| crystal | symmetry | functional | volume of the MLFF-optimized structure without DFT optimization [Å³ per atom] | MLIP formation energy (MLIP-relaxed structure, no DFT relaxation) [eV atom⁻¹] | energy relative to competing phases from a machine-learning potential, on a geometry optimized with the potential but not with DFT [meV per atom] |
|---|---|---|---|---|---|
| Nd4ZnP4Te5 | I-4, #82 | a learned potential, on a structure that the potential relaxed and DFT didn't | 26.35 | -1.045 | 205 |